According to r2SCAN+rVV10, orthorhombic GaSF (Pnnm) has a unit cell volume of 206.5 Å³, a number of atoms in the cell of 12 and a volume per atom of 17.21 Å³.

According to DFT (PBEsol), Sr2HfTiO6 (P4mm) has a conventional cell volume of 129.3 Å³ and a number of formula units Z of 1.

At the HSE06 hybrid DFT level, Au2HgPbTe4 (I-42m) shows a unit cell volume of 544.1 Å³ and a number of formula units Z of 2.

At the DFT-LDA level, trigonal ZnHg2Se3 (P-3m1) shows a conventional cell volume of 124.9 Å³, a number of formula units Z of 1 and a volume per atom of 20.81 Å³.

According to r2SCAN+rVV10, monoclinic AuZn2SbO6 (P21/c) has a unit-cell volume of 233.8 Å³ and a number of formula units Z of 2.

According to r2SCAN meta-GGA, K4Y3BiO8 (R-3m) has a cell volume V (hexagonal axes, Z = 3) of 784.8 Å³.

According to PET-OMat-S (machine-learned potential), Tl5Sb4Bi (Cm) has a volume of the unit cell (20 atoms) of 797.1 Å³.

According to HSE06 hybrid DFT, monoclinic Pt4Ti2HfSb4 (C2) has a volume of the conventional unit cell of 473.5 Å³ and a number of formula units Z of 2.

According to r2SCAN+rVV10, tetragonal LuCsF4 (P4/mbm) has a unit-cell volume of 230.6 Å³ and a number of formula units Z of 2.

According to r2SCAN+rVV10, hexagonal perovskite Nb4Ba5O15 has a cell volume (Z = 1) of 341.8 Å³.

At the HSE06 hybrid DFT level, monoclinic Hg4S3Se (Cm) shows a unit cell volume (16 atoms) of 429.0 Å³ and a volume per atom of 26.81 Å³.

At the DFT-LDA level, antifluorite Rb2S (Fm-3m) shows a volume of the unit cell of 426.7 Å³ and a number of atoms in the cell of 12.